Simulation summary

hybrid DFT (HSE06) predicts that monoclinic Mg4SiS6 (Cc) has a high-frequency dielectric constant ε∞ of 4.18, a refractive index n of 2.04, a birefringence Δn of 0.030, an electronic zero-frequency reflectivity R(0) of 0.118 and an electronic polarizability of 29.2 Å³ per formula unit.

hybrid DFT (HSE06) gives Ca4Al6O13 (I-43m) a high-frequency dielectric constant ε∞ of 2.50, a refractive index n of 1.58, a birefringence Δn of 0.000, an electronic zero-frequency reflectivity R(0) of 0.051 and an electronic polarizability of 27.0 Å³ per formula unit.

DFT (r2SCAN) gives orthorhombic SrZnOS (Cmc2_1) a high-frequency dielectric constant ε∞ of 4.24, a vibrational part of the static dielectric constant of 5.67, a refractive index n of 2.06, a birefringence Δn of 0.163, an electronic zero-frequency reflectivity R(0) of 0.120 and an electronic polarizability of 9.67 Å³ per formula unit.

hybrid DFT (HSE06) predicts that monoclinic BaY(PO4)2 (C2/m) has a high-frequency dielectric constant ε∞ of 3.52, a refractive index n of 1.88, a birefringence Δn of 0.734, an electronic zero-frequency reflectivity R(0) of 0.093 and an electronic polarizability of 20.8 Å³ per formula unit.

r2SCAN and r2SCAN+rVV10 predicts that orthorhombic PbTe2 (Pnnm) has a high-frequency dielectric constant ε∞ of 15.7, a refractive index n of 3.96, a birefringence Δn of 1.183, an electronic zero-frequency reflectivity R(0) of 0.356, an electronic polarizability of 22.8 Å³ per formula unit and a max. polar LO freq. of 106 cm⁻¹.

r2SCAN and r2SCAN+rVV10 predicts that orthorhombic RbKS (Pnma) has a high-frequency dielectric constant ε∞ of 3.25, a vibrational part of the static dielectric constant of 4.32, a refractive index n of 1.80, a birefringence Δn of 0.012, an electronic zero-frequency reflectivity R(0) of 0.082 and an electronic polarizability of 9.71 Å³ per formula unit.

DFT (r2SCAN) predicts that monoclinic TaO(PO4) (Cc) has a high-frequency dielectric constant ε∞ of 3.68, a lowest zone-centre optical mode frequency of 50 cm⁻¹, a maximum zone-center phonon frequency with LO-TO splitting of 1241 cm⁻¹ and an average polar-mode frequency ⟨ω⟩ of 59 cm⁻¹.

hybrid DFT (HSE06) gives Li2SrTa2O7 (I4/mmm) a high-frequency dielectric constant ε∞ of 3.98, a refractive index n of 2.00, a birefringence Δn of 0.055, an electronic zero-frequency reflectivity R(0) of 0.110 and an electronic polarizability of 16.9 Å³ per formula unit.

r2SCAN and HSE06 predicts that orthorhombic Eu(SeO3)Cl (Pnma) has a high-frequency dielectric constant ε∞ of 3.15, a vibrational part of the static dielectric constant of 5.75, a refractive index n of 1.78, a birefringence Δn of 0.117, an electronic zero-frequency reflectivity R(0) of 0.078 and an electronic polarizability of 11.6 Å³ per formula unit.

hybrid DFT (HSE06) gives trigonal Ba2LaFe3O9 (P-3m1) a high-frequency dielectric constant ε∞ of 14.4, a refractive index n of 3.79, a birefringence Δn of 1.015, an electronic zero-frequency reflectivity R(0) of 0.340 and an electronic polarizability of 35.8 Å³ per formula unit.

r2SCAN and r2SCAN+rVV10 gives monoclinic BaSnS2 (P2_1/c) a high-frequency dielectric constant ε∞ of 6.47, a vibrational part of the static dielectric constant of 8.73, a refractive index n of 2.54, a birefringence Δn of 0.114, an electronic zero-frequency reflectivity R(0) of 0.190 and an electronic polarizability of 17.8 Å³ per formula unit.

hybrid DFT (HSE06) predicts that rhombohedral Ba3La4O9 (R3) has a high-frequency dielectric constant ε∞ of 3.71, a refractive index n of 1.92, a birefringence Δn of 0.008, an electronic zero-frequency reflectivity R(0) of 0.100 and an electronic polarizability of 35.8 Å³ per formula unit.